{"compound": "Ba3 Ca1", "space_group": "#225", "method": "DFT (r2SCAN)", "cohesive energy [eV/atom]": 2.02, "density [g/cm³]": 3.18}